DFT results

compound	space group	functional	resistivity times mean free path, ρλ (in the basal plane) [10⁻¹⁶ Ω m²]	resistivity times mean free path, ρλ (along c) [10⁻¹⁶ Ω m²]	Poisson's ratio (Hill average)	longitudinal speed of sound in a polycrystal [km/s]	transverse speed of sound in a polycrystal [km/s]	elastic Debye temperature [K]
Ni2Pt2GeSi	P4mm	GGA-PBEsol	26.42	35.78	0.374	4.826	2.167	309.7